DFT results

[r²SCAN] Ti3WO6(PO4)2 (P1): electron self-trapping energy = 0.34 eV, self-trapped electron level depth = 1.12 eV